{"compound": "cerium nitride (CeN)", "space_group": "No. 225", "method": "RPBE", "volume of the unit cell [Å³]": 132.0, "number of atoms in the cell": 8, "volume per atom [Å³]": 16.50}
{"compound": "Hf₆Sb₂As", "space_group": "No. 189", "method": "r²SCAN", "unit-cell volume [Å³]": 187.7, "number of atoms in the cell": 9, "volume per atom [Å³]": 20.85}
{"compound": "LiNiGa₆", "space_group": "No. 123", "method": "PBEsol", "unit cell volume [Å³]": 135.5, "number of atoms in the cell": 8, "volume per atom [Å³]": 16.93}
{"compound": "SiGe", "space_group": "No. 119", "method": "MACE-MPA-0 (machine-learned potential)", "unit cell volume [Å³]": 260.6, "number of atoms in the cell": 12}
{"compound": "Si₃AsTe₆", "space_group": "No. 11", "method": "r2SCAN+rVV10", "unit cell volume (20 atoms) [Å³]": 560.4}
{"compound": "MgCr2TaO6", "space_group": "R3", "method": "r²SCAN", "remark": "doubtful: the run may have ended in a false, metastable or unconverged electronic or spin state", "cell volume V (hexagonal axes) [Å³]": 309.1, "number of atoms in the cell": 30}
{"compound": "NiRh₆Ir₅", "space_group": "No. 65", "method": "r²SCAN", "volume of the conventional unit cell (Z = 2) [Å³]": 328.6, "volume per atom [Å³]": 13.69}
{"compound": "Fe₃Se₈", "space_group": "No. 148", "method": "r²SCAN", "unit cell volume (hexagonal axes) [Å³]": 690.7, "number of atoms in the cell": 33, "volume per atom [Å³]": 20.93}
{"compound": "chalcopyrite CuBSe₂", "space_group": "No. 122", "method": "PET-OMAD-S+D3(BJ) (machine-learned potential)", "unit cell volume [Å³]": 256.9, "number of atoms in the cell": 16}
{"compound": "SnSi₄Ge₅", "space_group": "No. 119", "method": "GFN1-xTB (tight binding)", "conventional cell volume (20 atoms) [Å³]": 479.6}
{"compound": "ScPt₂In₂", "space_group": "No. 59", "method": "r²SCAN", "conventional cell volume [Å³]": 201.6, "number of atoms in the cell": 10}
{"compound": "YSc2In2N5", "space_group": "R3m", "method": "MACE-MPA-0 (machine-learned potential)", "conventional cell volume (hexagonal axes, 30 atoms) [Å³]": 384.1, "volume per atom [Å³]": 12.80}